DFT results

* tetragonal Ta2MnPt9 in P4/mmm, No. 123, in the Zr2MnPt9 lattice: AM05 mean density of states in a window of roughly ±0.4 eV centred on EF 0.417 states/eV per atom, spin polarisation in the vicinity of the Fermi level -2.04 %, largest single-site spin moment (m_max) 4.084 μ_B
* monoclinic Cu2Ag2AuZn2 in C2/m, No. 12: DFT-r2SCAN 3d-projected electron count per Cu site in the occupied bands 9.8, barycentre of the filled part of the Cu 3d band referenced to the Fermi energy -2.82 eV, 4d-projected electron count per Ag site in the occupied bands 9.9, barycentre of the filled part of the Ag 4d band referenced to the Fermi energy -5.33 eV, 5d-projected electron count per Au site in the occupied bands 9.8, barycentre of the filled part of the Au 5d band referenced to the Fermi energy -5.08 eV
* orthorhombic Zr3NiO in Cmcm, No. 63, evaluated at temperature T = 600 K: DFT-r2SCAN (remark: metallic, and in good metals electrons carry most of the heat; by r2SCAN, their part is 11 W/(m K) at 300 K; the lattice part leaves out scattering by electrons, so may be too high) lattice thermal conductivity 3.7 W/(m·K), isotopically pure κph 3.7 W/(m·K), polycrystalline lattice thermal conductivity (100 nm grain size) 2.8 W/(m·K), thermal diffusivity of the lattice 1.4 mm²/s, volumetric heat capacity at constant volume 2.52 MJ/(m³ K), heat-capacity-weighted anharmonic phonon linewidth as a percentage of frequency 3.8
* Tb5DyN6 in C2/m: DFT-r2SCAN average volume of terbium atoms by Bader partitioning 14.5 Å3, average volume of dysprosium atoms by Bader partitioning 14.1 Å3, average volume of nitrogen atoms by Bader partitioning 15.4 Å3
* monoclinic ordered La2Br2.5Cl0.5 in C2/m, No. 12: r²SCAN+rVV10 ε1 at 633 nm -0.98, absorptive part ε2 of the complex permittivity for 633 nm light 6.3
* tetragonal BaV2As2 in I4/mmm, No. 139: DFT-r2SCAN reflectivity for light of wavelength 450 nm 35 %, reflectivity for light of wavelength 550 nm 32 %, reflectivity for light of wavelength 633 nm 29 %, reflectivity for light of wavelength 650 nm 31 %
* tetragonal ordered SrZn2Sn0.5Ge1.5 in P-4m2, No. 115: DFT-r2SCAN bulk modulus K 62 GPa
* cubic CaNbPd6 in Fm-3m, No. 225: DFT-r2SCAN D_calc 10.09 g/cm³, cohesive energy Ec 4.65 eV/atom, N(EF) 0.134 per eV per atom
* orthorhombic Rh13Pt3 in Amm2, No. 38: DFT-r2SCAN plasma frequency 7.32 eV, Fermi velocity vF (rms) 4.75 ×10⁵ m/s, electrical resistivity times electron MFP 4.76 ×10⁻¹⁶ Ω m², minimum plasma energy ħω_p 6.83 eV, maximum plasma frequency 7.60 eV, ρ × λ (best axis) 4.47 ×10⁻¹⁶ Ω m²
* Mg2ZrCu in I4/mmm: DFT-PBEsol wavenumber of the lowest-lying optical phonon at the Brillouin zone centre (negative if imaginary) 77.28 cm^-1, phonon-limited basal-plane resistivity at 300 K 33.59 μΩ-cm, c-axis ρe-ph at 300 K 40.47 μΩ-cm, dimensionless electron–phonon coupling λel-ph 0.320, electron mean free path (EMFP) at 300 K 7.297 nm
* orthorhombic Mg6Sn2Ge in Immm, No. 71, evaluated at temperature T = 300 K: DFT-r2SCAN cutoff frequency for 50% of the phonon heat transport 56 cm^-1, cutoff frequency for 90% of the phonon heat transport 186 cm^-1
* tetragonal CsCuO in I4/mmm, No. 139: DFT-r2SCAN magnetic moment per atom 0.00 μ_B/atom